Computed values

Calculations on C₂HgN₂S₂ (C2/m, #12) with SevenNet-l3i5+D3(BJ) (machine-learned potential) yield a volume of the conventional unit cell (14 atoms) of 266.4 Å³.

Calculations on Na₂PaTaN₄ (P2/m, #10) with r2SCAN yield a volume of the conventional unit cell of 109.2 Å³ and a number of formula units Z of 1.

With r2SCAN+U, we obtain for Li₂FeO₃ (P-1, #2) a volume of the conventional unit cell (Z = 2) of 102.7 Å³.

Calculations on BaLaAu2Sn2 (C2/m) with r2SCAN (remark: doubtful: it relaxed to a cell whose proportions differ from the given one's by over 8%) yield a volume of the conventional unit cell (12 atoms) of 349.6 Å³ and a volume per atom of 29.13 Å³.

Calculations on rhombohedral bismuth (R-3m, #166) with PET-OMAD-S (machine-learned potential) yield a volume of the conventional unit cell (hexagonal axes, 6 atoms) of 206.5 Å³.

Calculations on Mg₂ZnCdPt₂O₈ (Imm2, #44) with PBE0 yield a volume of the conventional unit cell (28 atoms) of 323.5 Å³.

Calculations on LaZn3As3 (Ama2) with r2SCAN yield a volume of the conventional unit cell (Z = 4) of 625.8 Å³.

Calculations on PbCr₂SnO₆ (P4mm, #99) with rev-vdW-DF2 yield a volume of the conventional unit cell of 127.9 Å³ and a number of atoms in the cell of 10.

With r2SCAN+U, we obtain for ZnCoTi(PO4)3 (R3c) a volume of the conventional unit cell (hexagonal axes, Z = 6) of 1290 Å³.

With PBE, we obtain for Pb3SnS4 (P4/mmm) a volume of the conventional unit cell of 212.9 Å³, a number of atoms in the cell of 8 and a volume per atom of 26.61 Å³.

Calculations on tetragonal germanium disulfide (I-42d, #122) with PET-MAD-S 1.6 (machine-learned potential) yield a volume of the conventional unit cell of 291.7 Å³ and a number of atoms in the cell of 12.

Calculations on sinhalite (MgAlBO₄) with r2SCAN+rVV10 yield a volume of the conventional unit cell of 240.5 Å³, a number of formula units Z of 4 and a volume per atom of 8.590 Å³.

With MACE-MPA-0 (machine-learned potential), we obtain for HgZn₄SSe₄ (R3m, #160) a volume of the conventional unit cell (hexagonal axes) of 728.7 Å³ and a number of atoms in the cell of 30.

With vdW-DF3-opt2, we obtain for alpha-hafnium nitride bromide a volume of the conventional unit cell of 126.1 Å³ and a number of atoms in the cell of 6.

Calculations on La₂Zn₂AlIn (Cm, #8) with HSE06 yield a volume of the conventional unit cell of 294.7 Å³ and a number of atoms in the cell of 12.

Calculations on CsCrF₃ (I4/mcm, #140) with r2SCAN+rVV10 yield a volume of the conventional unit cell (20 atoms) of 326.8 Å³.